We ran PBEsol on Au2 Ge2 Sc3 Zn2 (space group Cm, No. 8) and found that its cell volume V (Z = 2) is 314.5 Å³. When Au4 Cu5 Ti1 (space group C2/m, No. 12) is calculated with EAM (force field), the volume of the unit cell is 289.4 Å³ and the number of atoms in the cell is 20. When TlGeCl3 (space group P21/m) is calculated with r2SCAN+rVV10, the unit cell volume is 278.9 Å³ and the number of atoms in the cell is 10. We ran RPBE on Ca1 Fe1 O6 Si2 (space group C2/c, No. 15) and found that its volume of the conventional unit cell is 480.8 Å³, its number of atoms in the cell is 40 and its volume per atom is 12.02 Å³. We ran r2SCAN on Mn3 O4 Sr1 (space group I-42m, No. 121) and found that its unit cell volume is 215.2 Å³ and its number of formula units Z is 2. We ran r2SCAN on monoclinic NiP2 and found that its volume of the unit cell (Z = 4) is 175.6 Å³. We ran r2SCAN on Ga4 Mn1 Pd1 (space group F222, No. 22) and found that its unit cell volume is 362.9 Å³ and its number of formula units Z is 4. We ran LDA on Ir1 Pd1 Pt1 Si3 (space group P4mm, No. 99) and found that its volume of the unit cell (Z = 1) is 81.51 Å³. When NpO2Cl (space group P21/m) is calculated with r2SCAN+rVV10, the volume of the conventional unit cell is 149.8 Å³ and the number of atoms in the cell is 8. We ran r2SCAN+rVV10 on Cs1 In1 Se6 Sn2 (space group P1, No. 1) and found that its unit cell volume (Z = 1) is 318.9 Å³ and its volume per atom is 31.89 Å³. We ran BLYP on Cd1 Cs1 P1 (space group P4/nmm, No. 129) and found that its unit cell volume (6 atoms) is 202.9 Å³ and its volume per atom is 33.82 Å³. When Ge1 Se2 (space group Fdd2, No. 43) is calculated with rev-vdW-DF2, the cell volume V is 2107 Å³ and the number of atoms in the cell is 72. We ran r2SCAN+rVV10 on SrBi2Nb2O9 (space group Cmc21) and found that its conventional cell volume (Z = 4) is 761.0 Å³ and its volume per atom is 13.59 Å³. We ran CHGNet 0.3.0 (machine-learned potential) on F4 In1 Mn1 (space group P-43m, No. 215) (remark: not the ground state) and found that its cell volume V (Z = 1) is 113.4 Å³. When O5 Si1 Zn2 (space group Imm2, No. 44) is calculated with r2SCAN, the unit-cell volume (32 atoms) is 434.2 Å³. When Al1 As3 Ga4 P1 Sb1 (space group Cm, No. 8) is calculated with PBEsol, the unit cell volume is 465.0 Å³ and the number of formula units Z is 2. We ran LDA on In3GaAlP5 (space group R3m) and found that its volume of the conventional unit cell (hexagonal axes, 30 atoms) is 691.2 Å³ and its volume per atom is 23.04 Å³. When Cs2 Ni1 Te2 (space group Immm, No. 71) is calculated with r2SCAN+rVV10, the unit cell volume is 361.5 Å³ and the number of atoms in the cell is 10. We ran r2SCAN+U on Cr2 F6 Rb1 (space group C2/m, No. 12) and found that its volume of the unit cell is 557.6 Å³ and its number of formula units Z is 4. We ran HSEsol on cubic NbN and found that its unit cell volume is 82.64 Å³, its number of atoms in the cell is 8 and its volume per atom is 10.33 Å³. We ran GFN1-xTB (tight binding) on TaNb3S8 (space group R3m) and found that its unit cell volume (hexagonal axes) is 577.6 Å³ and its number of formula units Z is 3. When Ga2 Ge2 Te5 (space group P-3m1, No. 164) is calculated with rev-vdW-DF2, the unit cell volume (9 atoms) is 244.4 Å³. We ran r2SCAN+rVV10 on NbSeF2 (space group P4/mmm) and found that its volume of the unit cell (4 atoms) is 82.44 Å³. We ran r2SCAN on Au2 Nd1 Sn1 (space group P63/mmc, No. 194) and found that its unit cell volume is 185.6 Å³ and its number of atoms in the cell is 8.